Compound, Space group, Method, Result
La12Co6In, Im-3, r2SCAN meta-GGA, electrons outside the atoms per formula unit 0.61
tetragonal Sr2Cu4Ga3Sn, P-4m2, r2SCAN meta-GGA, interband ε2 (3 eV) 5.5; interband ε2 (5 eV) 5.6